DFT results

When Sr2TlNaBr6 (R3) is calculated with r2SCAN+rVV10, the electrons per atom (filled shells, Tl 6s) is 2.0, the band centre from the valence band top (filled shells, Tl 6s) is -3.20 eV, the electrons per atom (filled shells, Tl 6p) is 0.8, the electrons per atom (filled shells, Br 4p) is 5.7 and the band centre from the valence band top (filled shells, Br 4p) is -1.51 eV. When ordered Hg0.25Cd0.75S (P-43m) is calculated with r2SCAN and r2SCAN+rVV10 (remark: signs depend on the cell's orientation), the Pockels coefficient (r41) is -5.85 pm/V. When TiNi4Zn3 (Pmma) is calculated with r²SCAN, the field gradient Vzz (Ti) is -0.71 ×10²¹ V/m², the field gradient's asymmetry (Ti) is 0.01, the quadrupole coupling size (Ti) is 4.26 MHz and the highest NQR line (Ti) is 0.913 MHz. We ran optB86b-vdW on FeSi-type AlPt and found that its density of states within about 0.4 eV of the Fermi level is 0.242 states/eV per atom. We ran r²SCAN on PbInGaF6 (P312) and found that its electron density of states mass is 5.7 m_e, its effective density of conduction states at 300 K is 3.4e+20 per cm³, its distance to the next conduction band is 0.80 eV, its hole mass is 2.0 m_e, its hole density of states mass is 2.8 m_e and its effective density of valence states at 300 K is 1.2e+20 per cm³. When Na2TlPuI6 (R3) is calculated with r2SCAN+rVV10, the mean electron mass is 28.00 m_e. We ran r²SCAN on OsSm3O7 (Cmcm) and found that its Neel temperature without 4f moments is 53 K, its mean field temperature without 4f moments is 253 K, its Curie Weiss temperature without 4f moments is -234 K, its magnon bandwidth is 50 meV and its fastest magnon speed is 28 km/s. When La2Au3Zn5 (Ibam) is calculated with r²SCAN, the states at the Fermi level per eV per atom of its element (La 5d) is 1.09, the states at the Fermi level per eV per atom of its element (La 4f) is 0.12, the states at the Fermi level per eV per atom of its element (Au 5d) is 0.068 and the states at the Fermi level per eV per atom of its element (Zn 3d) is 0.007.